Simulation summary

compound & symmetry & case & theory & remark & result \\
\hline
GaMg2CuSe4 & I-42m, #121 & - & r2SCAN & - & electrons per atom (filled shells, Cu 3d) 9.8; band centre from the valence band top (filled shells, Cu 3d) -1.05 eV; electrons per atom (filled shells, Ga 4s) 1.0; band centre from the valence band top (filled shells, Ga 4s) -7.65 eV; electrons per atom (filled shells, Ga 4p) 1.7; electrons per atom (filled shells, Se 4p) 5.0 \\
Ga2AlBP4 & P3m1 & - & PET-MAD-S 1.6 (machine-learned potential) & - & volume 18 Å³/atom \\
InBi2SrO6 & R3, #146 & - & r2SCAN & - & states at the Fermi level per eV per atom of its element (Sr 4d) 0.020; states at the Fermi level per eV per atom of its element (Bi 6s) 0.17; states at the Fermi level per eV per atom of its element (Bi 6p) 0.041; states at the Fermi level per eV per atom of its element (In 5s) 0.003; states at the Fermi level per eV per atom of its element (In 5p) 0.007; states at the Fermi level per eV per atom of its element (O 2p) 0.16 \\
PdSrF6 & R-3, #148 & hole transport & r2SCAN with spin–orbit coupling & The holes are so heavy that they may hop rather than move in bands, which the calculation assumes & Seebeck coefficient at 600 K (doping 1e+18 per cm³) 856 μV/K; Seebeck coefficient at 600 K (doping 1e+19 per cm³) 658 μV/K; Seebeck coefficient at 600 K (doping 1e+20 per cm³) 459 μV/K; Seebeck coefficient at 600 K (doping 1e+21 per cm³) 260 μV/K \\